| Formula | Symmetry | Functional | Magnetic moment per atom [Bohr magnetons per atom] |
|---|---|---|---|
| Cs3Ni2F7 (cesium nickel fluoride) | No. 65 | r2SCAN+U | 0.00 |
| BaCoSiO4 | No. 146 | r2SCAN+U | 0.00 |